Calculated properties

DFT-PBEsol predicts that diniobium nitride (Nb₂N) (I4₁/amd) has a conventional cell volume (Z = 4) of 156.5 Å³.

SG4 predicts that Pb₃Ga₃Ge₂SbO₁₄ (P321) has a conventional cell volume of 316.5 Å³ and a number of formula units Z of 1.

DFT-r2SCAN gives Ni4Ru3Al (Pmmm) a conventional cell volume (8 atoms) of 96.11 Å³.

r²SCAN+rVV10 predicts that Si₂N₂IBr (C2) has a conventional cell volume of 484.1 Å³ and a number of atoms in the cell of 24.